{"formula": "TaB", "sg": "Cmcm", "xc": "DFT (PBEsol)", "net moment [μB per atom]": 0.0}
{"formula": "CdO4Sr3", "sg": "Pm-3m", "xc": "hybrid DFT (HSE06)", "net moment [μB per atom]": 0.0}
{"formula": "Ca3LaHfTa3O14", "sg": "R-3m", "xc": "hybrid DFT (HSE06)", "net moment [μB per atom]": 0.0}
{"formula": "Mg2Ni3Rh", "sg": "R-3m", "xc": "DFT (r2SCAN)", "net moment [μB per atom]": 0.1}